Simulation summary

At the r2SCAN level, Ni2Pt8Ge in C2/m shows a size of the Ge NMR quadrupolar coupling C_Q of 28.8 MHz and a highest-frequency Ge NQR line of 4.44 MHz.
At the r2SCAN level, Fe3Ni in I4/mmm shows a Fe 3d orbital occupancy per atom of 6.7, an iron 3d band centre (filled states only, Fermi level at zero) of -2.88 eV, a Ni 3d orbital occupancy per atom of 8.8 and a nickel 3d band centre (filled states only, Fermi level at zero) of -2.45 eV.
At the r2SCAN level, SrAlGeF in P4/nmm shows a Sr 4d partial density of states at the Fermi level per eV per Sr atom of 0.020, an Al 3p partial density of states at the Fermi level per eV per Al atom of 0.009, a Ge 4s partial density of states at the Fermi level per eV per Ge atom of 0.001, a Ge 4p partial density of states at the Fermi level per eV per Ge atom of 0.18 and a F 2p partial density of states at the Fermi level per eV per F atom of 0.001.
According to r2SCAN, V2HfH4 in I4_1/a has a mean Bader effective charge Q_B of Hf of 1.75 e, a mean Bader effective charge Q_B of V of 0.62 e and a mean Bader effective charge Q_B of H of -0.75 e.
According to r2SCAN, Nb3P in I-4 has a K_0 of 205 GPa.
According to r2SCAN, PdK2C2 in P-3m1 (at a temperature of 300 K) has a frequency ω at which the normalized cumulative κ_L reaches 50% of 71 1/cm.
According to r2SCAN with HSE06 band edges, Ce_Na in Na3SbO3 in I-43m (growth conditions giving the lowest defect formation energy) has a formation energy E_f of the defect with charge -3 for a Fermi level at the top of the valence band of 14.66 eV.
At the HSE06 level, Sb_i diffusion in hexagonal La2O3 (q = -1) shows an E_m in the (0 0 1) plane of 0.16 eV.
According to HSE06, the Zn2CaAs2(10-12) surface in P-3m1 (half a layer of Ca termination above Zn, from the bulk band edges) has a surface IP of 3.56 eV.
At the r2SCAN level, Ga2B2As3Sb in P3m1 (+1% biaxial strain in the (10-10) plane) shows a N(E) within ~0.2 eV of E_F of 0.154 states/eV per atom, a strain energy of 1.972 meV/atom and a mean in-plane stress (negative in compression) of 1.758 GPa.
According to HSE06, VFeSc2O6 in R3 ((0001) biaxial strain, ε = -0.8%) (remark: doubtful) has a theoretical bandgap of 2.10 eV.
According to r2SCAN+U+rVV10, CrCl3·6H2O in C2/c has an electric field gradient V_zz at Cr of 0.69 ×10²¹ V/m², a η_Q(Cr) of 0.96, a size of the Cr NMR quadrupolar coupling C_Q of 2.50 MHz and a highest-frequency Cr NQR line of 1.43 MHz.
According to r2SCAN, TaSiC2 in P6_3mc has a N(E) within ~0.2 eV of E_F of 0.316 states/eV per atom, a modulus of rigidity (Hill average) of 113.4 GPa, a Hill-averaged Young's modulus of 288.2 GPa, an elastic constant C11 of 413.0 GPa, an elastic constant C12 of 115.7 GPa and an elastic constant C13 of 118.9 GPa.
According to r2SCAN, a two-dimensional crystal of In2S3 has a CBM depth below vacuum of 4.77 eV.
At the r2SCAN+rVV10 with HSE06 band edges level, H_i in Ag3K3As2 in R-3m (growth conditions giving the lowest defect formation energy) shows a formation energy E_f of the defect with charge +1 for a Fermi level at the top of the valence band of 0.59 eV, a formation energy E_f of the defect with charge 0 for a Fermi level at the top of the valence band of 1.93 eV and a formation energy E_f of the defect with charge -1 for a Fermi level at the top of the valence band of 2.99 eV.
At the r2SCAN level, Ir4Sr2Ge3As in P-4m2 shows a K_0 of 138 GPa.
According to r2SCAN+rVV10 with HSE06 band edges, Se_i in Bi2Se2S in R3m (growth conditions giving the lowest defect formation energy) (remark: further charges may be stable) has a formation energy E_f of the defect with charge +4 for a Fermi level at the top of the valence band of -0.15 eV, a formation energy E_f of the defect with charge +3 for a Fermi level at the top of the valence band of 0.31 eV and a formation energy E_f of the defect with charge +2 for a Fermi level at the top of the valence band of 0.47 eV.
At the r2SCAN+U level, Mn3MgY4O12 in P-1 shows a mean Bader effective charge Q_B of Y of 2.24 e, a mean Bader effective charge Q_B of Mg of 1.75 e, a mean Bader effective charge Q_B of Mn of 1.87 e and a mean Bader effective charge Q_B of O of -1.36 e.
According to r2SCAN with HSE06 band edges, Au_i in Au2O3 in Fdd2 (Δμ from equilibrium with the host's decomposition products) has a formation energy (E_F = E_g/2) of 2.98 eV.
At the r2SCAN level, OsYB4 in Pbam shows an interband contribution to ε_2 at 3 eV of 13 and an interband contribution to ε_2 at 5 eV of 12.
At the r2SCAN level, CsSrHgF6 in Imma shows an energy offset ΔE to the next same-spin valence band of 0.04 eV.
At the r2SCAN level, Sn3Ag5 in Cmcm shows a reflectivity for light of wavelength 450 nm of 72 %, a reflectivity for light of wavelength 550 nm of 74 %, a reflectivity for light of wavelength 633 nm of 73 % and a reflectivity for light of wavelength 650 nm of 74 %.
At the r2SCAN level, Ir3Co7 in C2/m shows a Co 3d partial density of states at the Fermi level per eV per Co atom of 0.76 and an Ir 5d partial density of states at the Fermi level per eV per Ir atom of 0.71.
According to r2SCAN, Y4CTeSe2 in P2/m has a DOS at the Fermi level (SOC included) of 0.33 per eV per atom.